Simulation summary

1. Cs2BeSnSe4 (Fddd): r2SCAN+rVV10 energy above the convex hull 28 meV atom⁻¹, E$_{coh}$ 3.51 eV per atom, D$_{calc}$ 4.43 g/cc, formation enthalpy with spin-orbit coupling -1.040 eV per atom
2. ScIrSi (Pnma, no. 62): HSE06 with spin–orbit coupling undoped Seebeck coefficient at 300 K in the density-of-states scattering model 14 uV/K, undoped Seebeck coefficient at 600 K in the density-of-states scattering model 24 uV/K, undoped Seebeck coefficient at 900 K in the density-of-states scattering model 22 uV/K
3. LaAu$_{3}$ (Fm-3m, no. 225): r²SCAN ε″ (interband, 3 eV) 4.7, ε″ (interband, 5 eV) 7.1
4. Ag$_{2}$HgGeTe$_{2}$S$_{2}$ (C2, no. 5), (100) surface plane: r2SCAN+rVV10 surface ionisation energy 5.05 eV
5. YTiIrO6 (C2/c): r²SCAN energy above the convex hull 64 meV atom⁻¹, E$_{coh}$ 6.15 eV per atom, D$_{calc}$ 6.39 g/cc, formation enthalpy with spin-orbit coupling -2.501 eV per atom
6. Tb2Cu(SO4)2(OH)4 (P21/c): r²SCAN root-mean-square displacement of terbium atoms along a at 298 K 0.072 Å, rms displacement of Tb along the b axis at 298 K 0.072 Å, r.m.s. amplitude of thermal vibration of Tb along the c-axis at T = 298 K 0.070 Å, root-mean-square displacement of copper atoms along a at 298 K 0.108 Å, rms displacement of Cu along the b axis at 298 K 0.081 Å, r.m.s. amplitude of thermal vibration of Cu along the c-axis at T = 298 K 0.068 Å
7. C$_{2}$H$_{4}$N$_{8}$O$_{2}$Zn (C2/c, no. 15): r2SCAN+rVV10 energy above the convex hull 230 meV atom⁻¹, E$_{coh}$ 4.40 eV per atom, D$_{calc}$ 2.39 g/cc
8. BaCa(BO$_{3}$)F (Cm, no. 8): r²SCAN energy above the convex hull 7 meV atom⁻¹, E$_{coh}$ 6.16 eV per atom, D$_{calc}$ 4.13 g/cc